DFT results

r2SCAN+U predicts that CaBi2FeO6 (R3) has a gap slope with pressure of 2.2 meV/GPa, a calculated gap slope with log volume of -0.23 eV, a calculated least direct gap slope with log volume of -0.05 eV, a log moment slope with log volume of 0.03 and a hydrostatic bulk modulus of 107 GPa.
r2SCAN meta-GGA gives NaZn2(HPO4)(PO4) (P-1) a gap slope with pressure of 52.1 meV/GPa, a calculated gap slope with log volume of -2.30 eV, a calculated least direct gap slope with log volume of -2.35 eV and a hydrostatic bulk modulus of 44.2 GPa.
r2SCAN+rVV10 predicts that elpasolite Cs2NaLuCl6 (Fm-3m) has a gap slope with pressure of -24.9 meV/GPa, a calculated gap slope with log volume of 0.63 eV, a calculated least direct gap slope with log volume of 0.63 eV and a hydrostatic bulk modulus of 25.3 GPa.
r2SCAN meta-GGA predicts that GaSbF6 (C2/m) has a gap slope with pressure of 28.0 meV/GPa, a calculated gap slope with log volume of -0.67 eV, a calculated least direct gap slope with log volume of -0.63 eV and a hydrostatic bulk modulus of 23.9 GPa.
r2SCAN+U gives La2NiO4 (I4/mmm) a gap slope with pressure of -34.6 meV/GPa, a calculated gap slope with log volume of 5.52 eV, a calculated least direct gap slope with log volume of 4.65 eV, a log moment slope with log volume of 0.11 and a hydrostatic bulk modulus of 159 GPa.
r2SCAN+rVV10 gives PbBiO2(NO3) (Cm) a gap slope with pressure of -109 meV/GPa, a calculated gap slope with log volume of 5.77 eV, a calculated least direct gap slope with log volume of 5.77 eV and a hydrostatic bulk modulus of 52.9 GPa.
r2SCAN+rVV10 gives TlBi2Cl7 (P-1) a gap slope with pressure of -48.9 meV/GPa, a calculated gap slope with log volume of 0.97 eV, a calculated least direct gap slope with log volume of 1.56 eV and a hydrostatic bulk modulus of 19.9 GPa.
r2SCAN+rVV10 gives Cs2CuBr4 (Pnma) a gap slope with pressure of -107 meV/GPa, a calculated gap slope with log volume of 1.60 eV, a calculated least direct gap slope with log volume of 1.64 eV, a log moment slope with log volume of 0.11 and a hydrostatic bulk modulus of 14.9 GPa.
r2SCAN meta-GGA gives AgMgF6 (P-31c) a gap slope with pressure of -20.9 meV/GPa, a calculated gap slope with log volume of 0.93 eV, a calculated least direct gap slope with log volume of 1.29 eV, a log moment slope with log volume of 0.08 and a hydrostatic bulk modulus of 44.4 GPa.
r2SCAN meta-GGA gives NdTeF (P4/nmm) (remark: 4f levels left out) a gap slope with pressure of -45.1 meV/GPa, a calculated gap slope with log volume of 3.38 eV, a calculated least direct gap slope with log volume of 3.38 eV and a hydrostatic bulk modulus of 74.8 GPa.
r2SCAN meta-GGA predicts that Ba2Gd2O5 (P4mm) has a gap slope with pressure of -36.4 meV/GPa, a calculated gap slope with log volume of 2.39 eV, a calculated least direct gap slope with log volume of 2.39 eV, a log moment slope with log volume of 0.02 and a hydrostatic bulk modulus of 65.7 GPa.
r2SCAN+rVV10 gives C4H18Cl6Hg3N2O2S2 (P-1) a gap slope with pressure of 50.2 meV/GPa, a calculated gap slope with log volume of -1.18 eV, a calculated least direct gap slope with log volume of -1.22 eV and a hydrostatic bulk modulus of 23.5 GPa.